Simulation summary

We ran r2SCAN+U on Cs2CdNiF6 in Fm-3m and found that its ΔHf is -2.67 eV per atom.
When triclinic Y₂As₄O₉ in P1̄ is calculated with r²SCAN, the per-axis rms displacement of Y atoms from equilibrium at 298 K is 0.086 Å, the per-axis rms displacement of As atoms from equilibrium at 298 K is 0.100 Å and the per-axis rms displacement of O atoms from equilibrium at 298 K is 0.120 Å.
When triclinic C₈H₈Ag₂N₆O₁₁Zn in P1̄ is calculated with r2SCAN+rVV10 shifted to the HSE06 gap, the static refractive index n(0) is 1.77, the ion-clamped dielectric constant is 3.12, the real part of the complex refractive index at 589 nm is 1.80, the double refraction at long wavelengths is 0.217, the optical anisotropy Δn (589 nm) is 0.235 and the Abbe number (νd) is 32.
We ran HSE on rhombohedral ordered InP₀.₂Sb₀.₈ in R3m (ε_biax = +3% in the (0001) plane) (remark: doubtful: the gap is so narrow that the bands may be crossed or inverted) and found that its calculated direct band gap is 0.141 eV.
We ran r²SCAN on orthorhombic Ce₂Si₇ in Cmmm (remark: metallic, and in good metals electrons carry most of the heat) and found that its ratio of bulk modulus to shear modulus is 1.55, its longitudinal acoustic velocity is 6.02 km s⁻¹, its transverse sound velocity is 3.54 km s⁻¹, its vm is 3.92 km s⁻¹, its characteristic Debye temperature Θ is 452 K and its minimum lattice contribution to the thermal conductivity is 1.1 W/(m K).
We ran r2SCAN shifted to the HSE06 gap on tetragonal Fr₂PbF₄ in I4/mmm and found that its static refractive index n(0) is 1.66, its ion-clamped dielectric constant is 2.77, its real part of the complex refractive index at 589 nm is 1.69, its double refraction at long wavelengths is 0.005, its optical anisotropy Δn (589 nm) is 0.009 and its Abbe number (νd) is 34.
We ran r²SCAN on TmMg3Au2 in Pmc21 and found that its plasma frequency anisotropy ωp,mid/ωp,max along the principal axes is 0.85, its solar-weighted absorptance of a planar surface is 28 %, its luminous transmittance in daylight (10 nm film) is 24 %, its plasmonic quality factor −ε1/ε2 at 633 nm is 0.72, its optical reflectivity at a wavelength of 633 nm is 69 % and its reflectance contrast between polarisations at 633 nm is 10 points.
We ran r²SCAN on tetragonal Ni₂RuPd in P4/mmm and found that its Ni 3d contribution to N(EF) in states per eV per Ni atom is 0.78, its Ru 4d contribution to N(EF) in states per eV per Ru atom is 1.11 and its Pd 4d contribution to N(EF) in states per eV per Pd atom is 0.41.